At the r2SCAN level, IrLaSr₂O₆ in R3̄ (at 300 K) shows a frequency at which the normalised accumulated lattice thermal conductivity for 100 nm crystallites reaches 50% of 69 1/cm and a frequency at which the normalised accumulated lattice thermal conductivity for 100 nm crystallites reaches 90% of 316 1/cm. According to HSE06 + spin-orbit coupling, p-type conduction in BiAg₅F₈ in I4̄m2 has a thermoelectric power (TEP) at 300 K with doping of 1e+18 per cubic centimetre of 710 μV K⁻¹, a thermoelectric power (TEP) at 300 K with doping of 1e+19 per cubic centimetre of 511 μV K⁻¹, a thermoelectric power (TEP) at 300 K with doping of 1e+20 per cubic centimetre of 313 μV K⁻¹ and a thermoelectric power (TEP) at 300 K with doping of 1e+21 per cubic centimetre of 124 μV K⁻¹. At the HSE06 level, C₈H₁₆N₂O₆ in P2₁/c shows a calculated bandgap energy of 4.6 eV. According to r2SCAN, Ga₂Cu₁₅Ca₂ in R3̄m has a 3d orbital population per Cu atom (occupied states) of 9.8, a DOS-weighted average of E − EF over occupied Cu 3d states of -3.08 eV, a 4s orbital population per Ga atom (occupied states) of 1.4, a DOS-weighted average of E − EF over occupied Ga 4s states of -6.50 eV, a 4p orbital population per Ga atom (occupied states) of 2.7 and a DOS-weighted average of E − EF over occupied Ga 4p states of -3.93 eV. According to r2SCAN, RuAsSe in P2₁/c has a Vzz at the Ru nucleus of -7.98 ×10²¹ V/m², a (Vxx − Vyy)/Vzz at the Ru site of 0.15, a magnitude of e²qQ/h at the Ru site of 88.7 MHz, a highest NQR transition frequency for Ru of 26.5 MHz, a Vzz at the As nucleus of 25.6 ×10²¹ V/m² and a (Vxx − Vyy)/Vzz at the As site of 0.16. According to r2SCAN, Pt₅Ni in P4/mmm has a shear elastic modulus of 80.6 GPa, a Young's modulus (Y) of 219 GPa, a Poisson's coefficient ν of 0.36, a crystal density of 19.6 g/cm³, a bulk modulus of 255 GPa and an elastic anisotropy (universal index) of 0.45. At the r2SCAN level, alpha-PbMgNa₂ shows a 6s orbital population per Pb atom (occupied states) of 1.7, a DOS-weighted average of E − EF over occupied Pb 6s states of -8.52 eV, a 6p orbital population per Pb atom (occupied states) of 4.3 and a DOS-weighted average of E − EF over occupied Pb 6p states of -1.58 eV. At the r²SCAN+rVV10 level, La6Bi3Sb2Te in C2/m (remark: metallic, and in good metals electrons carry most of the heat) shows a B/G of 1.75, a longitudinal sound velocity of 3.72 km/s, a transverse speed of sound of 2.12 km/s, a Debye sound velocity vD of 2.35 km/s, a Debye characteristic temperature of 213 K and a minimum phonon thermal conductivity of 0.41 W/m·K. At the r²SCAN with HSE06 band edges level, Ga on Sn's site in Ca2Al2Sn2O9 in Pbcn shows a zero-phonon line for electron capture in charge state 0 of 3.15 eV, a relaxation energy E_rel (electron capture, initial charge 0) of 1.21 eV, an average vibrational quantum for electron capture by a centre of charge 0 of 63 meV, a lower limit of the Huang-Rhys parameter for electron capture at q = 0 of 19.1, a classical barrier for nonradiative electron capture in the 0 charge state of 0.77 eV and a peak emission energy Eem for electron capture at charge 0 (if radiative) of 1.93 eV. According to r²SCAN+U, MoGaF₆ in R3̄ has a Nv at 300 K of 1.9e+21 cm^-3, a separation of the two highest valence bands in the VBM spin channel of 0.00 eV and a separation of the valence-band edges of the two spin channels of 2.98 eV. At the r2SCAN level, HfZr5N5 in C2/m shows a Fermi-surface variation of the superconducting energy gap Δ calculated with r2SCAN of 63 %, a r2SCAN superconducting coherence length in the clean limit of 84 nm, a λL (clean limit, r2SCAN) of 59 nm, an electron–phonon coupling constant times mean square phonon energy in r2SCAN of 859 meV² and a logarithmic average phonon frequency ω_log in r2SCAN of 27.3 meV. At the r2SCAN level, Tb2Rh3Sn5 in Cmc21 shows a Tb 5d partial density of states at the Fermi level per eV per Tb atom of 0.47, a Rh 4d partial density of states at the Fermi level per eV per Rh atom of 0.37, a Sn 5s partial density of states at the Fermi level per eV per Sn atom of 0.040 and a Sn 5p partial density of states at the Fermi level per eV per Sn atom of 0.29.